compound & symmetry & functional & result \\
\hline
3C-SiC & F-43m & PBEsol+D3(BJ) & unit cell volume 82.48 Å³; number of atoms in the cell 8 \\
TaTe2H & R3m & rVV10 & cell volume V (hexagonal axes) 256.7 Å³; number of formula units Z 3; volume per atom 21.39 Å³ \\
Hf3Si5 & P-62m & MS0 & cell volume V (Z = 1) 128.6 Å³; volume per atom 16.08 Å³ \\
Sr3CaAg8 & C2, #5 & r²SCAN & volume of the conventional unit cell 598.6 Å³; number of formula units Z 2 \\
CsHgInCl6 & P312, #149 & MS-B86bl & conventional cell volume 335.3 Å³; number of atoms in the cell 9; volume per atom 37.26 Å³ \\
Ni2Pt2GeSi3 & Pm & PET-OMat-S (machine-learned potential) & unit cell volume 113.8 Å³; number of atoms in the cell 8; volume per atom 14.23 Å³ \\
BaAu2As2 & I4/mmm, #139 & r²SCAN & cell volume V (Z = 2) 234.6 Å³ \\
AlTaO4 & Cmmm, #65 & WC & volume of the conventional unit cell (12 atoms) 124.2 Å³; volume per atom 10.35 Å³ \\
CaYCuSeS2 & Cmcm, #63 & r²SCAN & cell volume V (24 atoms) 526.3 Å³ \\
β-MnS & F-43m, #216 & r²SCAN+D3 & conventional cell volume (8 atoms) 166.8 Å³ \\
MgGaTe2I & P2/m, #10 & PET-OMAD-S (machine-learned potential) & unit cell volume (Z = 1) 153.7 Å³ \\
Rb2CuTaSe4 & Fddd, #70 & r²SCAN+rVV10 & unit cell volume 1937 Å³; number of formula units Z 8 \\
Li2TaSbO6 & R3, #146 & PET-OMat-S (machine-learned potential) & cell volume (hexagonal axes, 30 atoms) 322.2 Å³ \\
BaCu2GeS4 & I-42m, #121 & MACE-MPA-0 (machine-learned potential) & unit-cell volume 354.1 Å³; number of atoms in the cell 16 \\
AgAlCl4 & P21/c, #14 & r²SCAN+rVV10 & volume of the unit cell 599.8 Å³; number of formula units Z 4 \\
CuIn2 & Fm-3m, #225 & LDA & volume of the conventional unit cell 234.0 Å³; number of atoms in the cell 12; volume per atom 19.50 Å³ \\
CdMgTe2 & P4/mmm & MS2 & conventional cell volume 106.6 Å³; number of formula units Z 1 \\
Ca24ZrTi3O32 & Pm-3m & r²SCANh & volume of the unit cell 840.0 Å³; number of formula units Z 1; volume per atom 14.00 Å³ \\
Ag2WS4 & I-42m, #121 & LDA & volume of the unit cell (Z = 2) 302.7 Å³ \\
U2W & I4/mmm, #139 & PBEsol+D3(BJ)-ATM+SOC & cell volume 107.9 Å³; number of formula units Z 2 \\
SrCu2OSe & Cmcm & r²SCAN & volume of the conventional unit cell 320.4 Å³; number of formula units Z 4 \\
Rh2SbTe6 & Pnnm & r²SCAN+rVV10 & unit cell volume 469.8 Å³; number of formula units Z 2 \\
K2NpO4(O2) & C2/m, #12 & r²SCAN & unit cell volume 340.6 Å³; number of formula units Z 2 \\
Ti3Ta2C4 & C2/m & r²SCAN & cell volume V 209.5 Å³; number of atoms in the cell 18 \\